Within DFT-LDA, a neutral Cd-on-Zn antisite in CdZn3S3Te (R3m) (32-atom cell, from the pure elements) (remark: doubtful: it includes the strain energy of another functional's geometry) is found to have an E_f of 0.2 eV.
Within DFT (PBEsol), the point defect In_{Zn}^{0} in trigonal CaZnIn (No. 157) (pure-element reservoirs, 27-atom supercell) is found to have an E_f of -0.4 eV.
A neutral Y interstitial in BaYB12 (Fm-3m) (56-atom cell, from the pure elements) was studied in r2SCAN meta-GGA, where its E_f equals 4.5 eV.
A neutral Cu vacancy in CuInCr4Se8 (F-43m) (Cu-rich) was studied in r2SCAN meta-GGA, where its E_f equals 0.8 eV.
Within DFT (PBEsol), a neutral Sn-on-Pb antisite (site 1 of 2) in Pb2CdSnS4 (Pmm2) (32-atom cell, from the pure elements) is found to have an E_f of 0.1 eV.
The point defect V_{Ca}^{0} in rhombohedral SrCa2Pd2Pt7 (No. 166) (Ca-rich) was studied in r2SCAN meta-GGA, where its E_f equals 3.6 eV.
The point defect V_{Zr}^{0} (next to 6 Al, 7 Au and 1 Ni) in trigonal Zr2NiAu3Al2 (No. 156) (pure-element reservoirs, 32-atom supercell) was studied in DFT (PBEsol), where its E_f equals 2.9 eV.
The point defect V_{Cu}^{0} in monoclinic Cu3Ga2(SeO3)6 (No. 14) (4e site (0.12, 0.12, 0.37), under Cu-rich conditions) was studied in r2SCAN meta-GGA, where its E_f equals 3.2 eV.
Within PET-MAD-S 1.6 (machine-learned potential), a neutral Zn vacancy in La5Pd5Zn2 (C2/m) (36-atom cell, from the pure elements) is found to have an E_f of 0.8 eV.
Within r2SCAN meta-GGA, the point defect V_{Zn}^{0} in rutile zinc difluoride (Zn-rich) is found to have an E_f of 8.7 eV.
Within r2SCAN meta-GGA, a neutral C vacancy in Ti2V2GaC3 (P63/mmc) (C-rich) is found to have an E_f of 1.1 eV.
The point defect In_{i}^{0} in orthorhombic InAl5P6 (No. 21) (pure-element reservoirs, 24-atom supercell) was studied in HSE06 hybrid DFT (remark: doubtful: it includes the strain energy of another functional's geometry), where its E_f equals 4.8 eV.
Within r2SCAN meta-GGA, the point defect V_{Sr}^{0} in orthorhombic Sr3Pt2In2 (No. 57) (8e site (0.35, 0.6, 0.09), under Sr-rich conditions) is found to have an E_f of 2.2 eV.
Within DFT (PBEsol), the point defect V_{S}^{0} (site 5 of 8) in triclinic CaSb2S4 (No. 1) (pure-element reservoirs, 28-atom supercell) is found to have an E_f of 1.1 eV.
A neutral Ba interstitial in BaMg6Zn4 (P-6m2) (33-atom cell, from the pure elements) was studied in DFT (PBEsol), where its E_f equals 2.2 eV.
A neutral S vacancy in Cu3NbS3Se (R3m) (32-atom cell, from the pure elements) was studied in HSE06 hybrid DFT (remark: doubtful: it includes the strain energy of another functional's geometry), where its E_f equals 3.8 eV.
Within HSE06 hybrid DFT, the point defect H_{i}^{0} in monoclinic Ag5Cu6Al (No. 8) (pure-element reservoirs, 36-atom supercell) (remark: doubtful: it includes the strain energy of another functional's geometry) is found to have an E_f of 0.5 eV.
Within PBEsol+D3(BJ), the point defect Cu_{Al}^{0} (10-fold site) in orthorhombic YbCu4Al8 (No. 71) (pure-element reservoirs, 26-atom supercell) (remark: doubtful: it includes the strain energy of another functional's geometry) is found to have an E_f of -0.2 eV.
A neutral Cu vacancy in HoCuSb2 (P4/nmm) (Cu-rich) was studied in r2SCAN meta-GGA, where its E_f equals 0.2 eV.
Within r2SCAN meta-GGA, the point defect V_{O}^{0} in tetragonal KBa3Sr4Ir4Ta4O24 (No. 111) (O-rich) is found to have an E_f of 4.0 eV.
Within r2SCAN+D3(BJ)-ATM, the point defect Ti_{Zn}^{0} in tetragonal Ti2Rh9Zn (No. 123) (pure-element reservoirs, 48-atom supercell) is found to have an E_f of -2.2 eV.